{"formula": "monoclinic TiZnLa2O6", "sg": "#14", "case": "electrons as charge carriers", "xc": "r2SCAN + SOC", "Seebeck coefficient at 600 K (doping 1e+18 per cm³) [μV/K]": -798, "Seebeck coefficient at 600 K (doping 1e+19 per cm³) [μV/K]": -599, "Seebeck coefficient at 600 K (doping 1e+20 per cm³) [μV/K]": -401, "Seebeck coefficient at 600 K (doping 1e+21 per cm³) [μV/K]": -208}